Task: estimate the r²SCAN result for Fe2MnGa (space group P4/mmm).
Answer: principal EFG component Vzz at the Fe site -5.07 ×10²¹ V/m², asymmetry parameter of the electric field gradient at Fe 0.28, principal EFG component Vzz at the Mn site -5.92 ×10²¹ V/m², asymmetry parameter of the electric field gradient at Mn 0.00, Mn quadrupolar coupling constant CQ (absolute value) 47.3 MHz and highest Mn NQR frequency 14.2 MHz

Task: estimate the r²SCAN result for the (111) surface of Ge7Te8 (space group Fm-3m).
Answer: surface energy σ 0.19 J m⁻²

Q: What does r²SCAN+rVV10 give for monolayer MoS2 on Ti2CCl2?
A: The unrelaxed separation energy per unit area is 0.300 J m⁻², the interfacial spacing is 3.219 angstrom, the work function Φ of the contact is 4.625 eV and the VL shift on addition of the two-dimensional layer is 0.170 eV.

Task: estimate the DD-RSH-CAM result for Ni_i in 4H-SiC (space group P6_3mc) (remark: further charges may be stable).
Answer: emission linewidth at 300 K for hole capture by the 0 charge state 0.48 eV

Q: What does r²SCAN+U give for Na2CaMnAl2(PO4)2(OH)2F4 (space group P-1)?
A: The mean Na Bader volume is 8.3 Å3, the mean Ca Bader volume is 11.8 Å3, the mean Mn Bader volume is 10.1 Å3, the mean Al Bader volume is 3.1 Å3, the mean H Bader volume is 1.5 Å3 and the mean P Bader volume is 2.7 Å3.

Q: What does HSE06 + SOC give for negative charge carriers (e⁻) in beta-Si3N4?
A: The thermoelectric power (TEP) at 600 K with doping of 1e+18 per cubic centimetre is -564 μV K⁻¹, the thermoelectric power (TEP) at 600 K with doping of 1e+19 per cubic centimetre is -368 μV K⁻¹, the thermoelectric power (TEP) at 600 K with doping of 1e+20 per cubic centimetre is -194 μV K⁻¹ and the thermoelectric power (TEP) at 600 K with doping of 1e+21 per cubic centimetre is -120 μV K⁻¹.

Q: What does r²SCAN+U+rVV10 give for CoW2Cl10 (space group Cc)?
A: The bulk modulus B is 17 GPa.

Q: What does r²SCAN+rVV10 give for the KF(100) (Fm-3m)/SiC(110) (F-43m) interface?
A: The ideal work of separation is 0.817 J m⁻², the d_min (film–substrate) is 1.69 angstrom and the interface dipole is -3.14 eV.

Q: What does r²SCAN + SOC give for holes in Y2GeO5 (space group Pnma)?
A: The thermoelectric power (TEP) at 300 K with doping of 1e+18 per cubic centimetre is 762 μV K⁻¹, the thermoelectric power (TEP) at 300 K with doping of 1e+19 per cubic centimetre is 564 μV K⁻¹, the thermoelectric power (TEP) at 300 K with doping of 1e+20 per cubic centimetre is 366 μV K⁻¹ and the thermoelectric power (TEP) at 300 K with doping of 1e+21 per cubic centimetre is 166 μV K⁻¹.

Q: What does r²SCAN give for Ag/Rh?
A: The γ_int is 0.831 J m⁻² and the ideal work of separation is 2.349 J m⁻².

Q: What does r²SCAN + SOC give for negative charge carriers (e⁻) in Sc2MoO6 (space group P4_2/mnm)?
A: The thermoelectric power (TEP) at 300 K with doping of 1e+18 per cubic centimetre is -674 μV K⁻¹, the thermoelectric power (TEP) at 300 K with doping of 1e+19 per cubic centimetre is -475 μV K⁻¹, the thermoelectric power (TEP) at 300 K with doping of 1e+20 per cubic centimetre is -280 μV K⁻¹ and the thermoelectric power (TEP) at 300 K with doping of 1e+21 per cubic centimetre is -108 μV K⁻¹.

Q: What does HSE give for the Mg_B-C_B complex in BN (space group F-43m)?
A: The metastable acceptor ionization energy (0/-) is 5.64 eV, the metastable (0/-) level's depth below the conduction band minimum is 0.16 eV, the metastable (-/2-) level relative to the valence band maximum is 5.40 eV and the metastable (-/2-) level's depth below the conduction band minimum is 0.40 eV.

Task: estimate the r²SCAN result for Zn3Ga6Sn (space group Cmc2_1).
Answer: formation energy per atom 0.11 eV per atom

Task: estimate the r²SCAN+rVV10 result for C14H6Ag2N2NiO10 (space group P-1).
Answer: C–H nearest-neighbor distance 1.08 angstrom, C–O nearest-neighbor distance 1.25 angstrom, O–N nearest-neighbor distance 1.33 angstrom, C–N nearest-neighbor distance 1.35 angstrom, Ni–O nearest-neighbor distance 1.97 angstrom and Ag–O nearest-neighbor distance 2.22 angstrom

Task: estimate the r²SCAN+rVV10 result for Pm-3m ScAl3(110) on Fm-3m Co2FeAl(110).
Answer: ideal work of separation 3.77 J m⁻², d_min (film–substrate) 2.36 angstrom and contact potential difference (CPD) -0.749 eV

Q: What does r²SCAN+rVV10 give for CaBi (space group P6_3/mmc)?
A: The CIELAB lightness L* is 68, the color coordinate a* is 10, the b* is -4 and the chroma (C*ab) is 11.

Task: estimate the r²SCAN and r²SCAN+rVV10 result for BaGa2Se4 (space group I422) (remark: signs depend on the cell's orientation).
Answer: ionic contribution to the clamped EO tensor element r41 -0.27 pm/V

Q: What does r²SCAN give for Ti6FeSb2 (space group P-62m)?
A: The interband contribution to ε2 at 3 eV is 18 and the interband contribution to ε2 at 5 eV is 9.0.

Task: estimate the r²SCAN+U result for Tl2CdMoF6 (space group Fm-3m).
Answer: CIELAB lightness L* 38, color coordinate a* 24, b* 34 and chroma (C*ab) 41

Task: estimate the r²SCAN result for Ba2BiV3O11 (space group P2_1/c).
Answer: electron density-of-states effective mass 7.7 m0, Nc at 300 K 5.3e+20 cm^-3, spacing of the two lowest CBs 0.00 eV, hole mass 13 m0, density-of-states mass md* for holes 12 m0 and effective DOS Nv (T = 300 K) 9.8e+20 cm^-3

Q: What does PET-OMat-S (machine-learned potential) give for AuCdCuZn (space group F-43m)?
A: The bulk modulus B is 103 GPa.

Task: estimate the r²SCAN+rVV10 with HSE06 band edges result for R-3m KTbS2(10-14) on I-42d CuAlTe2(110) (remark: 4f levels left out).
Answer: valence band offset of KTbS2 with respect to CuAlTe2 -1.02 eV and conduction band offset of KTbS2 with respect to CuAlTe2 0.01 eV

Q: What does GGA-PBEsol give for LiTiPtGa (space group F-43m)?
A: The index of refraction n for 193 nm light is 1.081, the Im(ñ) at 193 nm is 2.461, the orientationally averaged refractive index in the long-wavelength limit is 4.498 and the ne − no is 0.000.

Task: estimate the r²SCAN+rVV10 result for Rb2Hg2PdBr8 (space group C2/m) (remark: without LO-TO splitting).
Answer: highest-frequency Γ mode without LO–TO splitting 252 cm^-1